When YScGe (space group I4/mmm, tetragonal) is calculated with DFT (PBE), the unit cell volume is 280.5 Å³, the number of formula units Z is 4 and the volume per atom is 23.38 Å³.
When Sc4CoRu3C8 (space group I-42m, tetragonal) is calculated with HISS, the unit cell volume is 352.1 Å³ and the number of atoms in the cell is 32.
We ran HSE06 hybrid DFT on ordered BaS0.75Te0.25 (space group Pmmm, orthorhombic) and found that its unit cell volume (8 atoms) is 285.2 Å³.
We ran HSE06 hybrid DFT on tetragonal TlF (space group P4/nmm, tetragonal) and found that its unit cell volume is 96.52 Å³ and its number of formula units Z is 2.
When Y3SbO6 (space group R-3, rhombohedral) is calculated with SevenNet-0 (machine-learned potential), the unit cell volume (hexagonal axes) is 936.4 Å³, the number of atoms in the cell is 60 and the volume per atom is 15.61 Å³.
When Hf12TeS3 (space group P1, triclinic) is calculated with HSE06 hybrid DFT, the unit cell volume is 316.2 Å³, the number of formula units Z is 1 and the volume per atom is 19.77 Å³.
When Zr3MoAl2N2 (space group P3m1) is calculated with MACE-MPA-0 (machine-learned potential), the unit cell volume (Z = 1) is 125.4 Å³.
We ran HSE06 hybrid DFT on Sr4HfTiO8 (space group Cmmm) and found that its unit cell volume is 400.6 Å³, its number of atoms in the cell is 28 and its volume per atom is 14.31 Å³.
When LaHf (space group Pm-3m, cubic) is calculated with HSEsol, the unit cell volume (2 atoms) is 55.08 Å³.
We ran r2SCAN meta-GGA on MnPd8Pt2 (space group C2/m, monoclinic) and found that its unit cell volume is 328.9 Å³ and its number of atoms in the cell is 22.
We ran PET-MAD-S 1.6+D3(BJ) (machine-learned potential) on Ge3Hf2SiN8 (space group C2, monoclinic) and found that its unit cell volume (28 atoms) is 315.4 Å³.
When Na2SrZnBi2 (space group R-3m, rhombohedral) is calculated with HSE06 hybrid DFT, the unit cell volume (hexagonal axes, Z = 3) is 638.8 Å³ and the volume per atom is 35.49 Å³.
When Ba3AlS4Cl (space group Pnma, orthorhombic) is calculated with r2SCAN+rVV10, the unit cell volume is 985.0 Å³ and the number of atoms in the cell is 36.
When HfTi3N4 (space group P4/mmm) is calculated with GFN1-xTB (tight binding), the unit cell volume is 75.44 Å³ and the number of formula units Z is 1.
When Mn2FeCo (space group Imm2, orthorhombic) is calculated with MEAM (force field), the unit cell volume (Z = 2) is 93.74 Å³ and the volume per atom is 11.72 Å³.
When Co2MnSiO6 (space group P-1, triclinic) is calculated with r2SCAN+U, the unit cell volume (Z = 2) is 203.8 Å³.